{"compound": "AlAsO4·H2O", "space_group": "P-1", "method": "derived from the RPA on the volume (on r²SCAN's orbitals)", "mass density ρ within the random phase approximation (RPA) [g/cm³]": 3.696}